Simulation summary

crystal, space group, theory, plasma energy ħω_p [eV], rms Fermi velocity ⟨v_F²⟩^(1/2) [×10⁵ m/s], figure of merit ρ0λ [×10⁻¹⁶ Ω m²], lowest plasma frequency ωp [eV], maximum plasma energy ħω_p [eV], figure of merit ρλ along the optimal transport axis [×10⁻¹⁶ Ω m²]
HfTi2Sn, Cmcm, DFT-r2SCAN, 1.55, 2.19, 47.6, 1.14, 1.81, 36.5